{"formula": "S3Sc2", "sg": "Fddd, #70", "xc": "r2SCAN", "volume of the unit cell [Å³]": 1708, "number of atoms in the cell": 80}
{"formula": "InN4Ti3", "sg": "Pm-3m, #221", "xc": "PBEsol", "volume of the unit cell (Z = 1) [Å³]": 81.72, "volume per atom [Å³]": 10.21}
{"formula": "LaB2C2", "sg": "P4/mbm", "xc": "r2SCAN", "volume of the unit cell [Å³]": 116.3, "number of atoms in the cell": 10, "volume per atom [Å³]": 11.63}
{"formula": "Pd2Ga", "sg": "P-1", "xc": "r2SCAN", "volume of the unit cell [Å³]": 88.25, "number of formula units Z": 2, "volume per atom [Å³]": 14.71}
{"formula": "Pt7Au", "sg": "Fm-3m", "xc": "TM", "volume of the unit cell (Z = 4) [Å³]": 489.0}
{"formula": "Cl6CrKV", "sg": "P-31c, #163", "xc": "r2SCAN+U+rVV10", "volume of the unit cell (Z = 2) [Å³]": 465.1}
{"formula": "AgNO3", "sg": "R3c, #161", "xc": "PBEsol+D3(BJ)", "volume of the unit cell (hexagonal axes, 30 atoms) [Å³]": 372.1}
{"formula": "AgCuIn2Se4", "sg": "I-42m, #121", "xc": "r2SCAN", "volume of the unit cell [Å³]": 419.4, "number of formula units Z": 2}
{"formula": "wurtzite InN", "sg": "P6_3mc, #186", "xc": "PBEsol", "volume of the unit cell [Å³]": 61.99, "number of atoms in the cell": 4}
{"formula": "Al5CrV3", "sg": "Imm2, #44", "xc": "vdW-DF2", "remark": "doubtful: the cell isn't fully relaxed", "volume of the unit cell [Å³]": 263.6, "number of formula units Z": 2}
{"formula": "Ta2AgCu3", "sg": "P3m1", "xc": "PBEsol", "volume of the unit cell [Å³]": 87.95, "number of formula units Z": 1, "volume per atom [Å³]": 14.66}
{"formula": "B4K2O7", "sg": "P-1, #2", "xc": "PBE", "volume of the unit cell (Z = 4) [Å³]": 649.5}
{"formula": "NiAs-type CuSn", "xc": "r2SCAN", "volume of the unit cell [Å³]": 74.40, "number of atoms in the cell": 4, "volume per atom [Å³]": 18.60}
{"formula": "CuPd14Sc", "sg": "P4/mmm, #123", "xc": "r2SCAN", "volume of the unit cell (16 atoms) [Å³]": 238.7}
{"formula": "C12H20N2OSi", "sg": "P2_1, #4", "xc": "r2SCAN+rVV10", "volume of the unit cell [Å³]": 583.2, "number of formula units Z": 2, "volume per atom [Å³]": 8.100}
{"formula": "TiCu3", "sg": "P63/mmc", "xc": "r2SCAN", "volume of the unit cell (Z = 2) [Å³]": 102.3}
{"formula": "AsGaInSb", "sg": "Cm, #8", "xc": "PBEsol", "volume of the unit cell [Å³]": 454.9, "number of formula units Z": 4}
{"formula": "BLiO3Sn", "sg": "P-1, #2", "xc": "r2SCAN", "volume of the unit cell [Å³]": 165.8, "number of atoms in the cell": 12}
{"formula": "AuCuF6", "sg": "R-3, #148", "xc": "PBEsol", "volume of the unit cell (hexagonal axes) [Å³]": 333.9, "number of formula units Z": 3}
{"formula": "BNi2Pd6", "sg": "Pmmm, #47", "xc": "PBEsol", "volume of the unit cell [Å³]": 116.8, "number of atoms in the cell": 9, "volume per atom [Å³]": 12.98}
{"formula": "Co7Ni2Pt", "sg": "P3m1, #156", "xc": "MACE-MPA-0 (machine-learned potential)", "volume of the unit cell (Z = 1) [Å³]": 116.2, "volume per atom [Å³]": 11.62}
{"formula": "pyrochlore Bi2Sn2O7", "sg": "Fd-3m", "xc": "SevenNet-l3i5 (machine-learned potential)", "volume of the unit cell [Å³]": 1240, "number of formula units Z": 8}
{"formula": "Hg3MgTe4", "sg": "P-43m, #215", "xc": "revTPSS", "volume of the unit cell [Å³]": 281.5, "number of formula units Z": 1}
{"formula": "AlB3N4", "sg": "Amm2, #38", "xc": "rVV10", "volume of the unit cell [Å³]": 327.5, "number of formula units Z": 4}
{"formula": "Mo4P7Si2", "sg": "R3m, #160", "xc": "optB88-vdW", "volume of the unit cell (hexagonal axes, Z = 3) [Å³]": 655.2}
{"formula": "O4Pd2Si", "sg": "Fd-3m, #227", "xc": "PBEsol", "volume of the unit cell (Z = 8) [Å³]": 608.3, "volume per atom [Å³]": 10.86}
{"formula": "NaBO2", "sg": "P21/c", "xc": "PBEsol", "volume of the unit cell [Å³]": 211.3, "number of formula units Z": 4}
{"formula": "AlGa3P4", "sg": "Cm, #8", "xc": "PBEsol", "volume of the unit cell [Å³]": 322.9, "number of atoms in the cell": 16}
{"formula": "spinel CdLu2S4", "xc": "PBE", "volume of the unit cell [Å³]": 1378, "number of formula units Z": 8, "volume per atom [Å³]": 24.60}
{"formula": "Cd2Pb3S5", "sg": "I4/mmm, #139", "xc": "HSE06", "volume of the unit cell (20 atoms) [Å³]": 485.6}
{"formula": "CN3NbV3", "sg": "P3m1, #156", "xc": "r2SCAN", "volume of the unit cell (Z = 1) [Å³]": 74.24, "volume per atom [Å³]": 9.280}
{"formula": "Ag5Au2", "sg": "C2/m, #12", "xc": "PBEsol", "volume of the unit cell (Z = 2) [Å³]": 234.1}